{"compound": "Fr2GeP2", "space_group": "Ibam", "system": "Nb substituting for Ge, 25% Nb", "method": "hybrid DFT (HSE06)", "lattice parameter a [Å]": 7.843, "lattice constant b [Å]": 14.63, "unit-cell edge length c [Å]": 6.416, "average distance from the impurity site to the 4 nearest atoms [Å]": 2.428, "relative variation of the volume per atom [%]": 0.863}
{"compound": "CaGeSe2O8", "space_group": "R-3m, No. 166", "method": "DFT (LDA)", "average volume per atom [Å³/atom]": 12.7}
{"compound": "ScRuB4", "space_group": "Cmmm", "method": "DFT (r2SCAN)", "ħω_p (intraband, unscreened) [eV]": 3.66, "unscreened plasma energy (minimum over polarisation directions) [eV]": 2.95, "lowest bulk plasmon energy [eV]": 22.59, "solar absorptance α_s (opaque) [%]": 51, "visible transmittance T_vis at a film thickness of 10 nm [%]": 26, "width of the hyperbolic frequency range [eV]": 0.00}
{"compound": "hexagonal Pd2Si(11-21) grown on fcc Pd(111)", "method": "r²SCAN+rVV10", "work of separation [J/m2]": 3.87, "minimum atom–atom distance between film and substrate [Å]": 2.30, "ΔΦ (Pd2Si relative to Pd) [eV]": -0.24}
{"compound": "La3Sc2Ga4", "space_group": "C2/m, No. 12", "method": "DFT (r2SCAN)", "ω_p [eV]": 2.07, "square root of the mean-square Fermi velocity [×10⁵ m/s]": 2.50, "ρ_0λ product [×10⁻¹⁶ Ω m²]": 31.2, "minimum plasma energy ħω_p [eV]": 1.63, "maximum plasma frequency [eV]": 2.66, "ρλ product along the best axis [×10⁻¹⁶ Ω m²]": 21.3}
{"compound": "Bi2TeSeI2", "space_group": "Pm, No. 6", "method": "r²SCAN+rVV10", "Bi–Se nearest-neighbor distance [Å]": 2.83, "Bi–Te nearest-neighbor distance [Å]": 3.02, "Bi–I nearest-neighbor distance [Å]": 3.25}
{"compound": "SrAl2Sb2", "space_group": "R-3m, No. 166", "system": "electron transport", "method": "HSE06 + spin-orbit coupling", "Seebeck coefficient S at T = 600 K and doping concentration 1e+18 cm⁻³ [uV/K]": -142, "Seebeck coefficient S at T = 600 K and doping concentration 1e+19 cm⁻³ [uV/K]": -362, "Seebeck coefficient S at T = 600 K and doping concentration 1e+20 cm⁻³ [uV/K]": -199, "Seebeck coefficient S at T = 600 K and doping concentration 1e+21 cm⁻³ [uV/K]": -60}
{"compound": "hexagonal Ba3YIr2O9", "method": "DFT (r2SCAN)", "bandgap calculated with spin–orbit coupling (SOC) [eV]": 0.00}
{"compound": "Hf3Ni2Zn3", "space_group": "P-62m, No. 189", "method": "DFT (r2SCAN)", "CIELAB lightness L*": 78, "redness (a*)": 2, "CIELAB b* (+ yellow, − blue)": 2, "C*": 3}
{"compound": "CrNiPt3", "space_group": "Cmcm, No. 63", "method": "DFT (r2SCAN)", "bandgap calculated with spin–orbit coupling (SOC) [eV]": 0.00}
{"compound": "La2MgSn", "space_group": "P4/mmm, No. 123", "method": "DFT (r2SCAN)", "ρλ along the worst axis [×10⁻¹⁶ Ω m²]": 30.7}
{"compound": "β-GaS", "method": "r²SCAN + spin-orbit coupling", "a-axis electrical conductivity per relaxation time σ/τ of the undoped material at 900 K [×10¹⁸ per Ω m s]": 6.6e-05, "intrinsic c-axis conductivity per unit relaxation time (σ_c/τ) at T = 900 K [×10¹⁸ per Ω m s]": 0.00013}
{"compound": "Ta2TeSe2", "space_group": "C2/m, No. 12", "method": "r²SCAN+rVV10", "interlayer distance in the bulk crystal [Å]": 6.96, "nearest atom-pair distance across the interlayer gap [Å]": 3.70}
{"compound": "CuGeAsS", "space_group": "R3m, No. 160", "system": "600 K", "method": "DFT (r2SCAN)", "frequency at which the normalised accumulated lattice thermal conductivity reaches 50% [1/cm]": 44, "frequency at which the normalised accumulated lattice thermal conductivity reaches 90% [1/cm]": 101}
{"compound": "CaPtCuSi2", "space_group": "I-4m2, No. 119", "method": "DFT (r2SCAN)", "density of states at the Fermi level with spin-orbit coupling [per eV per atom]": 0.42, "cohesive energy per atom with spin-orbit coupling (SOC) [eV per atom]": 4.79}
{"compound": "ordered Ga0.75Al0.25As", "space_group": "Pmm2, No. 25", "method": "r²SCAN+D3(BJ)", "remark": "doubtful: it includes the strain energy of another functional's geometry", "formation energy [eV per atom]": -0.48}